Computed values

Task: estimate the r2SCAN result for a lithium-for-indium substitution (LiIn) in D022 Pd3In (1/8 substitution) (remark: doubtful).
Answer: substitution energy 1.3 eV

Q: What does LDA give for a germanium-for-aluminum substitution (GeAl) (5-fold site) in Y3Ag3Al8 [C2/m, No. 12] (1/16 substitution) (remark: doubtful: it includes the strain energy of another functional's geometry)?
A: The substitution energy is 0.0 eV.